* ScAl2 (space group I41/amd): r²SCAN average volume per atom 18 A^3/atom
* trigonal Ba₂NiSi₂Zn₃ (space group P3m1, No. 156): PBEsol average volume per atom 22 A^3/atom